| formula | symmetry | functional | remark | result |
|---|---|---|---|---|
| a-Si₂₁.₄Ca₁₂.₂Al₄.₆O₆₁.₈ | - | r2SCAN+rVV10 | a learned potential made the glass | mass density ρ_m 2.66 g/cm³ |
| Ge₂Te₃ | P3̄m1, No. 164 | rev-vdW-DF2 | - | crystallographic density D_x 6.36 g/cm³; E_hull (compound itself excluded from the hull) 50 meV atom⁻¹; D(E_F) 0.46 per eV per atom |
| CuRh₂Te₄ | C2/m, No. 12 | GGA-PBEsol | - | crystallographic density D_x 8.58 g/cm³; E_hull (compound itself excluded from the hull) 53 meV atom⁻¹; D(E_F) 0.32 per eV per atom |
| Cu₈Au₂Si | C2/m, No. 12 | r²SCAN | - | crystallographic density D_x 11.07 g/cm³; E_hull (compound itself excluded from the hull) 32 meV atom⁻¹; cohesive energy 3.90 eV atom⁻¹; D(E_F) 0.31 per eV per atom |
| HfNF | P2₁/m, No. 11 | r²SCAN | - | crystallographic density D_x 9.40 g/cm³; E_hull (compound itself excluded from the hull) 16 meV atom⁻¹; cohesive energy 6.87 eV atom⁻¹ |
| SiPN₃ | Cc, No. 9 | r2SCAN+rVV10 | - | crystallographic density D_x 3.02 g/cm³; E_hull (compound itself excluded from the hull) 6 meV atom⁻¹; cohesive energy 5.42 eV atom⁻¹ |
| Ga₅P₃Sb₂ | R3m, No. 160 | r²SCAN | - | crystallographic density D_x 4.834 g/cm³; average nearest-neighbour interatomic distance 2.415 Å; cell length a 4.047 Å; unit cell dimension c 49.77 Å; average Ga-site bond length (4 nearest neighbors) 2.485 Å |
| Mg₃HfO₅ | Pc, No. 7 | r²SCAN | - | crystallographic density D_x 5.79 g/cm³; cohesive energy 6.05 eV atom⁻¹ |